cubic HgTe (No. 216) by DFT-PBEsol → unit-cell volume (Z = 4) 275.5 Å³, volume per atom 34.44 Å³
hexagonal TlLiTe (No. 194) by r²SCAN+rVV10 → cell volume V 173.5 Å³, number of formula units Z 2